First-principles data

As4 Fe1 O1 Y4 in I4mm | PET-OMat, harmonic, on a structure that the potential relaxed and DFT didn't | ω_upper/ω_lower of the lowest phonon gap (MLIP, 1 if none): 1 | vibrational zero-point energy calculated with a machine learning force field: 31.9 meV/atom | vibrational contribution to the entropy at T = 298 K (ML potential): 335 J/(mol K)
Gd1 In2 O4 in R3m | PET-OMat, harmonic, on a structure that the potential relaxed and DFT didn't | ω_upper/ω_lower of the lowest phonon gap (MLIP, 1 if none): 1.03 | vibrational zero-point energy calculated with a machine learning force field: 50.4 meV/atom | vibrational contribution to the entropy at T = 298 K (ML potential): 178.5 J/(mol K)
Cr3 Ge3 N16 Ta5 Zn1 in P1 | a learned potential, harmonic, on a structure that the potential relaxed and DFT didn't | ω_upper/ω_lower of the lowest phonon gap (MLIP, 1 if none): 1 | vibrational zero-point energy calculated with a machine learning force field: 77.1 meV/atom | vibrational contribution to the entropy at T = 298 K (ML potential): 476 J/(mol K)
MoON in I41md | a learned potential, harmonic, on a structure that the potential relaxed and DFT didn't | ω_upper/ω_lower of the lowest phonon gap (MLIP, 1 if none): 1.31 | vibrational zero-point energy calculated with a machine learning force field: 73.3 meV/atom | vibrational contribution to the entropy at T = 298 K (ML potential): 52.8 J/(mol K)
Hg1 Mg2 Se3 in Cc | a learned potential, harmonic, on a structure that the potential relaxed and DFT didn't | ω_upper/ω_lower of the lowest phonon gap (MLIP, 1 if none): 1.52 | vibrational zero-point energy calculated with a machine learning force field: 31.0 meV/atom | vibrational contribution to the entropy at T = 298 K (ML potential): 224.4 J/(mol K)
Hf2Sb3Te in Cm | a learned potential, harmonic, on a structure that the potential relaxed and DFT didn't | ω_upper/ω_lower of the lowest phonon gap (MLIP, 1 if none): 1 | vibrational zero-point energy calculated with a machine learning force field: 23.1 meV/atom | vibrational contribution to the entropy at T = 298 K (ML potential): 237.0 J/(mol K)
Fe3Ni2 in P4/mmm | a learned potential, harmonic, on a structure that the potential relaxed and DFT didn't | ω_upper/ω_lower of the lowest phonon gap (MLIP, 1 if none): 1 | vibrational zero-point energy calculated with a machine learning force field: 38.0 meV/atom | vibrational contribution to the entropy at T = 298 K (ML potential): 139.0 J/(mol K)
In2 N2 W1 in P63/mmc | PET-MAD, harmonic, on a structure that the potential relaxed and DFT didn't | ω_upper/ω_lower of the lowest phonon gap (MLIP, 1 if none): 1.72 | vibrational zero-point energy calculated with a machine learning force field: 54.8 meV/atom | vibrational contribution to the entropy at T = 298 K (ML potential): 132.0 J/(mol K)
Ca2 In1 Rh3 in R-3m | a learned potential, harmonic, on a structure that the potential relaxed and DFT didn't | ω_upper/ω_lower of the lowest phonon gap (MLIP, 1 if none): 1 | vibrational zero-point energy calculated with a machine learning force field: 26.7 meV/atom | vibrational contribution to the entropy at T = 298 K (ML potential): 220.8 J/(mol K)
Be4Sn5As4 in F-43m | a learned potential, harmonic, on a structure that the potential relaxed and DFT didn't | ω_upper/ω_lower of the lowest phonon gap (MLIP, 1 if none): 2.13 | vibrational zero-point energy calculated with a machine learning force field: 37.3 meV/atom | vibrational contribution to the entropy at T = 298 K (ML potential): 489 J/(mol K)
Hf1 N5 Sc5 in C2/m, element: N | a learned potential, harmonic, on a structure that the potential relaxed and DFT didn't | ω_upper/ω_lower of the lowest phonon gap (MLIP, 1 if none): 1.05 | vibrational zero-point energy calculated with a machine learning force field: 68.0 meV/atom | vibrational contribution to the entropy at T = 298 K (ML potential): 179 J/(mol K) | nitrogen phonon band centre from a machine-learned interatomic potential: 490 cm^-1 | √⟨u²⟩ per Cartesian direction for N at T = 298 K (machine-learned force field): 0.061 Å
N1 Y2 in R-3m | a learned potential, harmonic, on a structure that the potential relaxed and DFT didn't | ω_upper/ω_lower of the lowest phonon gap (MLIP, 1 if none): 1.417 | vibrational zero-point energy calculated with a machine learning force field: 43.1 meV/atom | vibrational contribution to the entropy at T = 298 K (ML potential): 80.4 J/(mol K)
Bi5 K11 O12 in Cm, element: Bi | a learned potential, harmonic, on a structure that the potential relaxed and DFT didn't | ω_upper/ω_lower of the lowest phonon gap (MLIP, 1 if none): 1.29 | vibrational zero-point energy calculated with a machine learning force field: 39.8 meV/atom | vibrational contribution to the entropy at T = 298 K (ML potential): 899 J/(mol K) | bismuth phonon band centre from a machine-learned interatomic potential: 98 cm^-1 | √⟨u²⟩ per Cartesian direction for Bi at T = 298 K (machine-learned force field): 0.111 Å
Rb2PbSe2 in P21/c | a learned potential, harmonic, on a structure that the potential relaxed and DFT didn't | ω_upper/ω_lower of the lowest phonon gap (MLIP, 1 if none): 1.08 | vibrational zero-point energy calculated with a machine learning force field: 16.2 meV/atom | vibrational contribution to the entropy at T = 298 K (ML potential): 255.0 J/(mol K)
Ca2Ta2O7 in C2/m | a learned potential, harmonic, on a structure that the potential relaxed and DFT didn't | ω_upper/ω_lower of the lowest phonon gap (MLIP, 1 if none): 1.28 | vibrational zero-point energy calculated with a machine learning force field: 67.2 meV/atom | vibrational contribution to the entropy at T = 298 K (ML potential): 232 J/(mol K)
Co2 Ge1 Sn2 in Pmma | PET-MAD, harmonic, on a structure that the potential relaxed and DFT didn't | ω_upper/ω_lower of the lowest phonon gap (MLIP, 1 if none): 1 | vibrational zero-point energy calculated with a machine learning force field: 30.6 meV/atom | vibrational contribution to the entropy at T = 298 K (ML potential): 175.0 J/(mol K)